Calculated properties

crystal & symmetry & method & remark & result \\
\hline
bcc Cs(110)/cubic LaAlO$_{3}$(110) Schottky contact & - & r2SCAN+rVV10 with HSE06 band edges & this method failed a lab check: a barrier's change between two metals on one substrate & electron barrier 0.22 eV; hole barrier 4.65 eV \\
orthorhombic Co$_{3}$Y & Cmcm, No. 63 & DFT-r2SCAN & - & energy of formation -0.09 eV per atom \\